Simulation summary

At the GW (G0W0 from HSE06) level, Ag2HgSnTe2Se2 [C2] shows a Z(VBM) of 0.72 and a Z(CBM) of 0.74.
At the GW (G0W0 from HSE06) level, HgCd$_{5}$O$_{6}$ [C2/m] shows a Z(VBM) of 0.76 and a Z(CBM) of 0.83.
According to GW (G0W0 from r²SCAN), ordered W$_{0.875}$Mo$_{0.125}$Se$_{2}$ [P$\bar{6}$m2] has a Z(VBM) of 0.76, a Z(CBM) of 0.76 and a bandgap calculated with spin–orbit coupling (SOC) of 1.33 eV.
According to GW (G0W0 from r²SCAN), ordered Ba$_{0.5}$Sr$_{0.5}$CuSF [P4mm] has a Z(VBM) of 0.73 and a Z(CBM) of 0.81.
According to GW (G0W0 from r²SCAN), SrLaGaO$_{4}$ [I4mm] has a Z(VBM) of 0.77 and a Z(CBM) of 0.83.
At the GW (G0W0 from r²SCAN) level, LaMoO$_{4}$ [C2/c] shows a Z(VBM) of 0.74 and a Z(CBM) of 0.76.
According to GW (G0W0 from r²SCAN), Cu4CdZnSn2S8 [P-42m] has a Z(VBM) of 0.64 and a Z(CBM) of 0.70.
At the GW (G0W0 from r²SCAN) level, CaNi$_{4}$O$_{8}$ [R$\bar{3}$m] shows a Z(VBM) of 0.56 and a Z(CBM) of 0.66.